{"formula": "SrCa19", "sg": "P4/mmm", "xc": "r2SCAN meta-GGA", "energy above the hull (EAH) [meV per atom]": 3, "cohesive energy [eV/atom]": 2.07, "electronic DOS g(EF) [per eV per atom]": 1.24, "Sommerfeld constant without mass enhancement [mJ/(mol K²)]": 58.4, "mass density [g cm⁻³]": 1.61}
{"formula": "CuFeMg14O16", "sg": "Pmmm", "xc": "r2SCAN+U", "energy above the hull (EAH) [meV per atom]": 35, "electronic DOS g(EF) [per eV per atom]": 0.10, "Sommerfeld constant without mass enhancement [mJ/(mol K²)]": 7.7, "mass density [g cm⁻³]": 3.97}
{"formula": "NiSb with gold occupying 2 out of 10 nickel sites and aluminum occupying 4 out of 10 antimony sites", "xc": "r2SCAN meta-GGA", "remark": "it fails the test of stability", "relative formation volume [%]": -10.28, "enthalpy of formation from the elements [eV/atom]": -0.2884, "energy with respect to the most stable combination of other phases [eV/atom]": 0.0951}
{"formula": "Ge2Mg2NiRu", "sg": "Ibam", "xc": "r2SCAN meta-GGA", "energy above the hull (EAH) [meV per atom]": 8, "cohesive energy [eV/atom]": 4.05, "electronic DOS g(EF) [per eV per atom]": 0.38, "Sommerfeld constant without mass enhancement [mJ/(mol K²)]": 5.46, "mass density [g cm⁻³]": 5.96}